{"compound": "MnFe₂PtCo₈", "space_group": "Pmm2", "method": "DFT-LDA", "remark": "another spin order may be lower", "magnetic moment per formula unit [μB]": 13.13}